DFT results

We ran r2SCAN on AgBa2Ga3 (Fmmm) and found that its interband ε2 (3 eV) is 7.9 and its interband ε2 (5 eV) is 5.7.

When Ca2GaGe4Zn3 (P-4m2) is calculated with r2SCAN, the interband ε2 (0.5 eV) is 28, the interband ε2 (0.75 eV) is 12, the interband ε2 (1 eV) is 12, the interband ε2 (1.25 eV) is 14, the interband ε2 (1.5 eV) is 15 and the interband ε2 (2 eV) is 24.